DFT-PBE run on ScMg5Pt6Sn3 (#156) finished: cell volume (Z = 1) = 294.6 Å³
r2SCAN+rVV10 run on K2HfBr2Cl4 (C2/m) finished: cell volume V (18 atoms) = 518.0 Å³
vdW-DF2 run on C15 LaIr2 finished: unit cell volume (24 atoms) = 500.2 Å³
DFT-PBEsol run on Ba2HfPtO6 (Fm-3m) finished: cell volume V = 538.9 Å³, number of atoms in the cell = 40